LAK predicts that copper aluminum sulfide in R3m has a unit-cell volume (hexagonal axes) of 230.6 Å³, a number of atoms in the cell of 12 and a volume per atom of 19.21 Å³.